compound & space group & system & theory & remark & surface energy [J/m²] \\
\hline
AlInPAs & Cm, #8 & (010) surface, 10.2 Å film & PET-OMAD-S (machine-learned potential) & - & 0.7 \\
baddeleyite-type TaNO & - & (100) surface, 14.7 Å film & GGA-PBEsol & - & 1.4 \\
NiPt5GeSi2 & Amm2, #38 & (010) surface, 17.3 Å film & HISS & doubtful: it includes the strain energy of another functional's geometry & 1.8 \\
sillenite Bi12GeO20 & - & (110) surface, terminated by a half-occupied layer of Bi over 3 O & r²SCAN & - & 0.6 \\
SnGa4Mg2 & I4/mmm, #139 & (110) surface & r²SCAN & - & 0.7 \\
ZrCrCN & R3m, #160 & (11-20) surface, 7.9 Å film & HSE06 & not the ground state; doubtful: it includes the strain energy of another functional's geometry & 3.8 \\
NbCu3Se2S2 & Cmm2, #35 & (110) surface & r²SCAN & may be polar & 0.7 \\
SnBeCu2S4 & I-42m, #121 & (001) surface, terminated by a half-occupied layer of Cu over 2 S & r²SCAN & - & 0.5 \\
HgTe & P-3m1 & (10-12) surface & r2SCAN+rVV10 & - & 0.1 \\
Bi3LiSiO7 & P63, #173 & (11-20) surface & r²SCAN & - & 0.5 \\
PrNd3 & I4/mmm & (112) surface & r²SCAN & - & 0.9 \\
Cu4TeSe5 & Pmmn, #59 & (111) surface & r²SCAN & - & 0.3 \\
Bi2ZnCdCs2 & Ibam, #72 & (101) surface & r2SCAN+rVV10 & - & 0.3 \\
NiMo11Si24 & P1, #1 & (101) surface, no spin & r²SCAN & - & 1.8 \\
AgCaI3 & C2/c, #15 & (110) surface & r²SCAN & - & 0.1 \\
bcc Sr & - & (111) surface, 5.4 Å film & PBEsol+D3(BJ) & doubtful: it includes the strain energy of another functional's geometry & 0.5 \\
Sb2Se2S & Pnma, #62 & (101) surface & r2SCAN+rVV10 & - & 0.3 \\
3R-GaCuO2 & - & (10-10) surface, 6.0 Å film & r2SCAN+D4 & - & 2.0 \\
TaPt & P4/nmm & (110) surface, 7.1 Å film & SCAN+rVV10 & doubtful: it includes the strain energy of another functional's geometry & 2.4 \\
Ni2Te3O8 & C2/c, #15 & (111) surface & r²SCAN & - & 0.5 \\
AgNiY4 & F-43m, #216 & (111) surface, no spin & r²SCAN & - & 1.0 \\
Ti9ScN9 & P-1, #2 & (001) surface, terminated by a half-occupied layer of N over 2 Ti & r²SCAN & - & 2.4 \\
MoMgN2 & P63/mmc, #194 & (10-12) surface & r²SCAN & may be polar & 3.0 \\
Mg3NF3 & Pm-3m, #221 & (310) surface & r²SCAN & - & 1.2 \\